Compound; Symmetry; Functional; Result
monoclinic C7H4O2SZn; C2/c; r²SCAN+rVV10; "Zn 3d orbital occupancy per atom 10; VBM-referenced center of mass of the occupied Zn 3d partial DOS -5.26 eV; H 1s orbital occupancy per atom 0.7; VBM-referenced center of mass of the occupied H 1s partial DOS -5.85 eV; C 2p orbital occupancy per atom 2.7; VBM-referenced center of mass of the occupied C 2p partial DOS -4.94 eV"
monoclinic BiCa4AsI2; P2/m; r²SCAN+rVV10; "As 4p orbital occupancy per atom 5.0; VBM-referenced center of mass of the occupied As 4p partial DOS -1.48 eV; I 5p orbital occupancy per atom 5.7; VBM-referenced center of mass of the occupied I 5p partial DOS -4.32 eV"
monoclinic Ga2Mg8Ge; C2/m; DFT (r2SCAN); "Ga 4s orbital occupancy per atom 1.6; normalized first moment of the occupied Ga 4s projected density of states about E_F -6.67 eV; Ga 4p orbital occupancy per atom 3.9; normalized first moment of the occupied Ga 4p projected density of states about E_F -2.59 eV; Ge 4s orbital occupancy per atom 1.8; normalized first moment of the occupied Ge 4s projected density of states about E_F -8.85 eV"
monoclinic Yb4AmO10B3; Cm; DFT (r2SCAN); "Am 5f orbital occupancy per atom 6.7; normalized first moment of the occupied Am 5f projected density of states about E_F -0.54 eV; B 2p orbital occupancy per atom 1.1; normalized first moment of the occupied B 2p projected density of states about E_F -8.57 eV; O 2p orbital occupancy per atom 4.9; normalized first moment of the occupied O 2p projected density of states about E_F -6.72 eV"
tetragonal Al2Pt2Sr; P4/nmm; DFT (r2SCAN); "Pt 5d orbital occupancy per atom 9.2; normalized first moment of the occupied Pt 5d projected density of states about E_F -3.77 eV; Al 3p orbital occupancy per atom 2.2; normalized first moment of the occupied Al 3p projected density of states about E_F -3.39 eV"
tetragonal RuCr4Ta5; P4/mmm; DFT (r2SCAN); "Ta 5d orbital occupancy per atom 3.9; normalized first moment of the occupied Ta 5d projected density of states about E_F -2.42 eV; Cr 3d orbital occupancy per atom 5.2; normalized first moment of the occupied Cr 3d projected density of states about E_F -1.59 eV; Ru 4d orbital occupancy per atom 7.3; normalized first moment of the occupied Ru 4d projected density of states about E_F -3.33 eV"
TlCrP2O7; P21/c; r²SCAN+U; "Tl 6s orbital occupancy per atom 1.9; VBM-referenced center of mass of the occupied Tl 6s partial DOS -2.36 eV; Tl 6p orbital occupancy per atom 0.4; VBM-referenced center of mass of the occupied Tl 6p partial DOS -3.39 eV; Cr 3d orbital occupancy per atom 4.0; VBM-referenced center of mass of the occupied Cr 3d partial DOS -2.15 eV"
monoclinic Ni2Mg2La; C2/m; DFT (r2SCAN); "La 5d orbital occupancy per atom 2.7; normalized first moment of the occupied La 5d projected density of states about E_F -2.17 eV; La 4f orbital occupancy per atom 0.2; normalized first moment of the occupied La 4f projected density of states about E_F -1.54 eV; Ni 3d orbital occupancy per atom 9.0; normalized first moment of the occupied Ni 3d projected density of states about E_F -1.80 eV"